First-principles data

Task: estimate the r2SCAN result for Y2MgIn2 [P4/mbm].
Answer: real part of the relative permittivity at 633 nm -3.2 and optical dielectric constant (imaginary part, 633 nm) 13

Task: estimate the r2SCAN result for La2Rh3ZnAs4 [P-4m2].
Answer: real part of the relative permittivity at 633 nm 3.8 and optical dielectric constant (imaginary part, 633 nm) 12

Task: estimate the r2SCAN result for Li4Y3ThS8 [R-3m].
Answer: real part of the relative permittivity at 633 nm 4.0 and optical dielectric constant (imaginary part, 633 nm) 0.47

Task: estimate the r2SCAN result for Hf2InSb3 [P-4m2].
Answer: real part of the relative permittivity at 633 nm 9.6 and optical dielectric constant (imaginary part, 633 nm) 14

Task: estimate the r2SCAN result for TaV2C2 [R-3m].
Answer: real part of the relative permittivity at 633 nm 1.8 and optical dielectric constant (imaginary part, 633 nm) 22

Q: What does r2SCAN give for MgInGa4 [F-43m]?
A: The real part of the relative permittivity at 633 nm is -48 and the optical dielectric constant (imaginary part, 633 nm) is 19.

Q: What does r2SCAN give for Cr5Ir [P4/mmm]?
A: The real part of the relative permittivity at 633 nm is 14 and the optical dielectric constant (imaginary part, 633 nm) is 31.

Q: What does r2SCAN give for Zr6Co23 [Fm-3m]?
A: The real part of the relative permittivity at 633 nm is -2.4 and the optical dielectric constant (imaginary part, 633 nm) is 26.

Task: estimate the r2SCAN result for La3Cu2Al7 [R-3m].
Answer: real part of the relative permittivity at 633 nm -4.3 and optical dielectric constant (imaginary part, 633 nm) 33

Task: estimate the r2SCAN result for CoPdPt [Cmcm].
Answer: real part of the relative permittivity at 633 nm -15 and optical dielectric constant (imaginary part, 633 nm) 28

Task: estimate the r2SCAN+U result for CaNi7O12 [Im-3].
Answer: real part of the relative permittivity at 633 nm 0.90 and optical dielectric constant (imaginary part, 633 nm) 7.8

Q: What does r2SCAN give for Sr2CaAu4Zn3 [P-4m2]?
A: The real part of the relative permittivity at 633 nm is -11 and the optical dielectric constant (imaginary part, 633 nm) is 13.

Task: estimate the r2SCAN result for Zr4ZnGa [I422].
Answer: real part of the relative permittivity at 633 nm -1.4 and optical dielectric constant (imaginary part, 633 nm) 23

Q: What does r2SCAN give for MgGa3 [Pmm2]?
A: The real part of the relative permittivity at 633 nm is -45 and the optical dielectric constant (imaginary part, 633 nm) is 23.

Task: estimate the r2SCAN result for ScHf2Si2 [P4/mbm].
Answer: real part of the relative permittivity at 633 nm 9.2 and optical dielectric constant (imaginary part, 633 nm) 18

Q: What does r2SCAN give for YScAgZn [F-43m]?
A: The real part of the relative permittivity at 633 nm is -3.6 and the optical dielectric constant (imaginary part, 633 nm) is 10.